Crystal & Symmetry & Functional & Result \\
\hline
tetragonal NiRhZn$_4$ & No. 139 & HSE & volume of the unit cell (Z = 2) 192.2 Å³ \\
cubic ZnPb$_3$Te$_4$ & No. 215 & LDA & unit cell volume 317.9 Å³; number of formula units Z 1; volume per atom 39.74 Å³ \\
monoclinic Al$_3$InAs$_3$P & No. 8 & GFN1-xTB (tight binding) & cell volume 360.4 Å³; number of atoms in the cell 16 \\
InGa3P4 & R3m & GGA-PBEsol & unit cell volume (hexagonal axes) 513.4 Å³; number of formula units Z 3 \\
Mg3HgO4 & Imm2 & MACE-MPA-0 (machine-learned potential) & conventional cell volume 205.9 Å³; number of formula units Z 2 \\
cubic SnPtYLi & No. 216 & GGA-PBEsol & unit cell volume (Z = 4) 293.2 Å³; volume per atom 18.33 Å³ \\
SiO2 & Imma & non-SCC DFTB (tight binding) & unit-cell volume (24 atoms) 428.8 Å³ \\
Li2CO3 & C2/m & GGA-PBE & unit cell volume 217.8 Å³; number of atoms in the cell 24 \\
rock-salt RbF & - & GGA-PBE & volume of the unit cell (8 atoms) 189.4 Å³ \\
monoclinic Ti$_3$Mg$_3$O$_8$ & No. 15 & r2SCAN+U & volume of the unit cell (Z = 4) 612.6 Å³ \\
Tl4PbBi3 & Im-3m & r²SCAN & unit-cell volume 494.1 Å³; number of formula units Z 2 \\
monoclinic BiBa$_4$AsI$_2$ & No. 10 & r2SCAN+rVV10 & unit cell volume 349.9 Å³; number of formula units Z 1 \\
B2 ZrRu & Pm-3m & GGA-PBEsol & unit cell volume 33.75 Å³; number of formula units Z 1; volume per atom 16.87 Å³ \\
low-cristobalite AlPO$_4$ & No. 20 & MACE-MPA-0 (machine-learned potential) & unit cell volume (24 atoms) 385.1 Å³ \\
ThCd3 & P63/mmc & r²SCAN & conventional cell volume (8 atoms) 198.7 Å³ \\
monoclinic TiWHf$_2$O$_8$ & No. 6 & SevenNet-l3i5 (machine-learned potential) & unit-cell volume 145.6 Å³; number of atoms in the cell 12 \\